Calculations on amorphous C70H30 (density 2.425 g/cm³) with r2SCAN+rVV10 (remark: a learned potential made the glass; the glass is under strong stress) yield a specific heat capacity in the harmonic approximation at 500 K of 1.46 J g⁻¹ K⁻¹ and a specific heat capacity in the harmonic approximation at 600 K of 1.69 J g⁻¹ K⁻¹.
Calculations on amorphous As35Te65 with r2SCAN+rVV10 (remark: a learned potential made the glass) yield a specific heat capacity in the harmonic approximation at 100 K of 0.182 J g⁻¹ K⁻¹, a specific heat capacity in the harmonic approximation at 150 K of 0.205 J g⁻¹ K⁻¹, a specific heat capacity in the harmonic approximation at 200 K of 0.214 J g⁻¹ K⁻¹, a specific heat capacity in the harmonic approximation at 250 K of 0.219 J g⁻¹ K⁻¹, a specific heat capacity in the harmonic approximation at 300 K of 0.222 J g⁻¹ K⁻¹ and a specific heat capacity in the harmonic approximation at 400 K of 0.225 J g⁻¹ K⁻¹.
Calculations on amorphous Zr54Ti21Fe18Ni7 with DFT-r2SCAN (remark: a learned potential made the glass) yield a specific heat capacity in the harmonic approximation at 100 K of 0.234 J g⁻¹ K⁻¹, a specific heat capacity in the harmonic approximation at 150 K of 0.284 J g⁻¹ K⁻¹, a specific heat capacity in the harmonic approximation at 200 K of 0.306 J g⁻¹ K⁻¹, a specific heat capacity in the harmonic approximation at 250 K of 0.317 J g⁻¹ K⁻¹, a specific heat capacity in the harmonic approximation at 300 K of 0.324 J g⁻¹ K⁻¹ and a specific heat capacity in the harmonic approximation at 400 K of 0.331 J g⁻¹ K⁻¹.
Calculations on amorphous Si63H19N18 at 2.310 g/cm³ with r2SCAN+rVV10 (remark: a learned potential made the glass) yield a specific heat capacity in the harmonic approximation at 500 K of 0.975 J g⁻¹ K⁻¹ and a specific heat capacity in the harmonic approximation at 600 K of 1.03 J g⁻¹ K⁻¹.
Calculations on amorphous Ge46Ga12Sb11Se31 with r2SCAN+rVV10 (remark: a learned potential made the glass) yield a specific heat capacity in the harmonic approximation at 100 K of 0.213 J g⁻¹ K⁻¹, a specific heat capacity in the harmonic approximation at 150 K of 0.258 J g⁻¹ K⁻¹, a specific heat capacity in the harmonic approximation at 200 K of 0.279 J g⁻¹ K⁻¹, a specific heat capacity in the harmonic approximation at 250 K of 0.290 J g⁻¹ K⁻¹, a specific heat capacity in the harmonic approximation at 300 K of 0.297 J g⁻¹ K⁻¹ and a specific heat capacity in the harmonic approximation at 400 K of 0.304 J g⁻¹ K⁻¹.
Calculations on amorphous C57H43 (density 2.481 g/cm³) with r2SCAN+rVV10 (remark: a learned potential made the glass; the glass is under strong stress) yield a specific heat capacity in the harmonic approximation at 500 K of 1.55 J g⁻¹ K⁻¹ and a specific heat capacity in the harmonic approximation at 600 K of 1.84 J g⁻¹ K⁻¹.
Calculations on amorphous 94.2SiO2-5.8Al2O3 (mol%) with r2SCAN+rVV10 (remark: a learned potential made the glass) yield a specific heat capacity in the harmonic approximation at 500 K of 0.973 J g⁻¹ K⁻¹ and a specific heat capacity in the harmonic approximation at 600 K of 1.04 J g⁻¹ K⁻¹.
Calculations on amorphous Fe51B32Co17 with DFT-r2SCAN (remark: a learned potential made the glass) yield a specific heat capacity in the harmonic approximation at 500 K of 0.548 J g⁻¹ K⁻¹ and a specific heat capacity in the harmonic approximation at 600 K of 0.560 J g⁻¹ K⁻¹.
With DFT-r2SCAN, we obtain for amorphous Ta60Si40 (remark: a learned potential made the glass) a specific heat capacity in the harmonic approximation at 100 K of 0.115 J g⁻¹ K⁻¹, a specific heat capacity in the harmonic approximation at 150 K of 0.149 J g⁻¹ K⁻¹, a specific heat capacity in the harmonic approximation at 200 K of 0.169 J g⁻¹ K⁻¹, a specific heat capacity in the harmonic approximation at 250 K of 0.180 J g⁻¹ K⁻¹, a specific heat capacity in the harmonic approximation at 300 K of 0.188 J g⁻¹ K⁻¹ and a specific heat capacity in the harmonic approximation at 400 K of 0.196 J g⁻¹ K⁻¹.
With r2SCAN+rVV10, we obtain for amorphous B52C48 (density 2.981 g/cm³) (remark: a learned potential made the glass; the glass is under strong stress) a specific heat capacity in the harmonic approximation at 100 K of 0.105 J g⁻¹ K⁻¹, a specific heat capacity in the harmonic approximation at 150 K of 0.271 J g⁻¹ K⁻¹, a specific heat capacity in the harmonic approximation at 200 K of 0.474 J g⁻¹ K⁻¹, a specific heat capacity in the harmonic approximation at 250 K of 0.682 J g⁻¹ K⁻¹, a specific heat capacity in the harmonic approximation at 300 K of 0.879 J g⁻¹ K⁻¹ and a specific heat capacity in the harmonic approximation at 400 K of 1.21 J g⁻¹ K⁻¹.
Calculations on amorphous Si56H44 (density 1.948 g/cm³) with r2SCAN+rVV10 (remark: a learned potential made the glass) yield a specific heat capacity in the harmonic approximation at 500 K of 1.15 J g⁻¹ K⁻¹ and a specific heat capacity in the harmonic approximation at 600 K of 1.22 J g⁻¹ K⁻¹.
With r2SCAN+rVV10, we obtain for amorphous Si78La22 oxynitride with 47% N (remark: a learned potential made the glass) a specific heat capacity in the harmonic approximation at 100 K of 0.182 J g⁻¹ K⁻¹, a specific heat capacity in the harmonic approximation at 150 K of 0.287 J g⁻¹ K⁻¹, a specific heat capacity in the harmonic approximation at 200 K of 0.377 J g⁻¹ K⁻¹, a specific heat capacity in the harmonic approximation at 250 K of 0.453 J g⁻¹ K⁻¹, a specific heat capacity in the harmonic approximation at 300 K of 0.517 J g⁻¹ K⁻¹ and a specific heat capacity in the harmonic approximation at 400 K of 0.610 J g⁻¹ K⁻¹.